Calculated properties

Zn3MgSc2 (P-3m1, No. 164); r2SCAN; volume: 17.9 A^3/atom